crystal	symmetry	functional	remark	result
Ca3Cu8	Im-3m	DFT-r2SCAN	-	energy above the hull (EAH) 23 meV per atom; atomisation energy per atom 3.49 eV atom⁻¹; N(EF) 0.34 per eV per atom; Sommerfeld constant without mass enhancement 8.9 mJ/(mol K²); mass density 5.68 g/cm³
Ba2HfOS3	Immm	DFT-r2SCAN	-	Cv(50 K) 54.6 J/(mol K); Cv(100 K) 106.4 J/(mol K); Cv(200 K) 147.7 J/(mol K); Cv(298 K) 160.3 J/(mol K); Cv(600 K) 170.8 J/(mol K); Cv(1000 K) 172.9 J/(mol K)
Ta4CoSi	I422	PBEsol+DMFT	-	Sommerfeld coefficient γ 15.864 mJ/(mol K²)
Ti4CuAlN2	P-6m2	DFT-r2SCAN	-	energy above the hull (EAH) 65 meV per atom; atomisation energy per atom 5.62 eV atom⁻¹; N(EF) 0.53 per eV per atom; Sommerfeld constant without mass enhancement 9.92 mJ/(mol K²); mass density 5.06 g/cm³
LaMg2Pd2Sn2	R-3m	DFT-r2SCAN	-	energy above the hull (EAH) 39 meV per atom; atomisation energy per atom 3.85 eV atom⁻¹; N(EF) 0.45 per eV per atom; Sommerfeld constant without mass enhancement 7.35 mJ/(mol K²); mass density 6.87 g/cm³; energy of formation including the spin-orbit interaction -0.697 eV atom⁻¹
SrVNiAs2	I-4m2	PBEsol+DMFT	-	Sommerfeld coefficient γ 34.925 mJ/(mol K²)
Zr2TiO6	Pbcn	PET-MAD, harmonic, on a structure that the potential relaxed and DFT didn't	-	upper edge divided by lower edge of the lowest-frequency gap in the phonon spectrum computed with a machine-learning force field (1 without a gap) 1; zero-point energy from a machine-learned potential 69.8 meV per atom; harmonic lattice entropy at 298 K from ML force field phonons 161.1 J/(mol K)
a-Ta2W2Si	-	DFT-r2SCAN	a learned potential made the glass	phonon entropy Sph (T = 300 K) 4.17 k_B per atom; zero point energy EZP 32.3 meV per atom